DFT results

Within DFT (r2SCAN), AuIr₂S₄ (Fd-3m) is found to have an Ir–S nearest-neighbor distance of 2.37 angstrom and an Au–S nearest-neighbor distance of 2.45 angstrom.

Within DFT (r2SCAN), ScFeAl (Amm2) is found to have a smallest iron–iron separation d_min of 2.44 angstrom, a Fe–Al nearest-neighbor distance of 2.52 angstrom, a Sc–Al nearest-neighbor distance of 2.91 angstrom and a Sc–Fe nearest-neighbor distance of 2.92 angstrom.

Within DFT (r2SCAN), Li₄Ge₃SiO₁₀ (P1) is found to have a Si–O nearest-neighbor distance of 1.58 angstrom, a Ge–O nearest-neighbor distance of 1.70 angstrom and a Li–O nearest-neighbor distance of 1.91 angstrom.

Within r2SCAN+rVV10, C₁₁H₅AuCl₂F₅N (P-1) is found to have a H–C nearest-neighbor distance of 1.08 angstrom, a C–F nearest-neighbor distance of 1.33 angstrom, a N–C nearest-neighbor distance of 1.34 angstrom, a smallest carbon–carbon separation d_min of 1.38 angstrom, an Au–C nearest-neighbor distance of 2.01 angstrom and an Au–Cl nearest-neighbor distance of 2.29 angstrom.

Within DFT (r2SCAN), CaPt₂Zn₃ (Cmcm) is found to have a Pt–Zn nearest-neighbor distance of 2.53 angstrom, a smallest zinc–zinc separation d_min of 2.57 angstrom and a Ca–Zn nearest-neighbor distance of 3.11 angstrom.

Ti5CuIn4 (P4/mmm) was studied in DFT (r2SCAN), where its Ti–Cu nearest-neighbor distance equals 2.68 angstrom, its smallest indium–indium separation d_min equals 2.96 angstrom and its smallest titanium–titanium separation d_min equals 2.96 angstrom.

La₈As₃Te₄Se (R-3m) was studied in r2SCAN+rVV10, where its La–As nearest-neighbor distance equals 3.03 angstrom, its La–Se nearest-neighbor distance equals 3.07 angstrom and its La–Te nearest-neighbor distance equals 3.25 angstrom.

Within DFT (r2SCAN), ZrCoAl₄ (Pmma) is found to have a Co–Al nearest-neighbor distance of 2.26 angstrom and a Zr–Co nearest-neighbor distance of 2.80 angstrom.